Calculated properties

We ran DFT (PBEsol) on AlZnV₄C₂ (space group Amm2) and found that its cell volume is 186.8 Å³, its number of formula units Z is 2 and its volume per atom is 11.68 Å³.
We ran r2SCAN meta-GGA on La2SnPbO2 (space group P4mm) and found that its cell volume (6 atoms) is 143.3 Å³ and its volume per atom is 23.88 Å³.
When Au2HgSiTe4 (space group I-42m) is calculated with r2SCAN+SOC, the unit-cell volume is 492.0 Å³ and the number of atoms in the cell is 16.
When Ti2Si (space group I4/mcm) is calculated with r2SCAN meta-GGA, the conventional cell volume (Z = 4) is 185.0 Å³.
When ZnAgLaAs₂ (space group P2₁/m) is calculated with r2SCAN meta-GGA, the volume of the unit cell is 227.2 Å³ and the number of atoms in the cell is 10.
When HgPb₄Se₅ (space group I4/mmm) is calculated with PET-OMat-S (machine-learned potential), the cell volume V (20 atoms) is 580.2 Å³.
When gallium(II) oxide (GaO) (space group P4₁2₁2) is calculated with r2SCAN meta-GGA, the cell volume is 256.6 Å³ and the number of atoms in the cell is 16.
We ran r2SCAN meta-GGA on MgSrSbF (space group P4/nmm) and found that its unit-cell volume is 188.5 Å³, its number of atoms in the cell is 8 and its volume per atom is 23.56 Å³.
When Pd₂YLaO₅ (space group Pm) is calculated with r2SCAN meta-GGA, the conventional cell volume is 239.1 Å³ and the number of formula units Z is 2.
We ran PW91 on LaPdBiSb (space group P4/nmm) and found that its conventional cell volume is 216.6 Å³, its number of formula units Z is 2 and its volume per atom is 27.08 Å³.
When In₂PtLi (space group Fm3̄m) is calculated with r2SCAN meta-GGA, the volume of the conventional unit cell is 280.0 Å³ and the number of formula units Z is 4.
When beta-indium(II) selenide is calculated with DFT-LDA, the volume of the conventional unit cell is 227.4 Å³ and the number of formula units Z is 4.
When AuPdSc₂ (space group P4/mmm) is calculated with r2SCAN meta-GGA, the volume of the conventional unit cell is 74.52 Å³ and the number of formula units Z is 1.
When Ta3NbO10 (space group Pm) is calculated with DFT (PBE), the unit-cell volume is 197.8 Å³ and the number of atoms in the cell is 14.
When NiAl₂O₅ (space group C2/c) is calculated with r2SCAN+U, the unit cell volume is 1408 Å³, the number of atoms in the cell is 160 and the volume per atom is 8.800 Å³.
When Nb₂Ti₂S₅ (space group P6₃/mmc) is calculated with r2SCAN+rVV10, the cell volume V is 294.8 Å³ and the number of atoms in the cell is 18.